Calculated properties

compound & symmetry & theory & absorption of a small sphere in water (400 to 700 nm) [μm²/μm³] & absorption of a small sphere in water (700 to 1350 nm) [μm²/μm³] \\
\hline
Au$_{3}$Sn$_{2}$Bi$_{2}$ & C2/m & r²SCAN+rVV10 & 12 & 3.3 \\
LaPt$_{2}$GaGe & P4/nmm & r2SCAN meta-GGA & 23 & 7.2 \\
La$_{3}$RhAl$_{3}$Ge$_{2}$ & P$\bar{6}$2m & r2SCAN meta-GGA & 11 & 3.4 \\
Mg$_{2}$PdPt & Cmmm & r2SCAN meta-GGA & 21 & 4.1 \\